| crystal | symmetry | theory | remark | total magnetic moment per formula unit [μB] |
|---|---|---|---|---|
| hexagonal MoRu₃B₄ | P6̄m2 | r2SCAN | - | 0.00 |
| cubic Na₃RhF₆ | Fm3̄m | r2SCAN+rVV10 | - | 0.00 |
| SrTiN2 | P4/nmm | revTPSS | - | 0.00 |
| FeRhO2(SO4) | Fddd | r2SCAN+U+rVV10 | - | 0.00 |
| cubic FeGa | Pm3̄m | r2SCAN | - | 2.24 |
| tetragonal NbZrCrN₃ | I4mm | AM05 | not the ground state | 2.31 |
| orthorhombic SiAsCl | Pmn2₁ | rev-vdW-DF2 | - | 0.00 |
| monoclinic Ag₂VO₃F | C2/c | r2SCAN | - | 0.00 |
| cubic Mo₃Mn₂GaN | Fd3̄m | revTPSS | the magnetic order is undecided | 3.44 |
| CsCl-type LaMg | - | r2SCAN | - | 0.00 |
| Li3NdBi2 | P-3m1 | TASK | other calculations of this phase find no net moment | 3.25 |
| monoclinic CuGaTeS | Cc | HSE06 | - | 0.00 |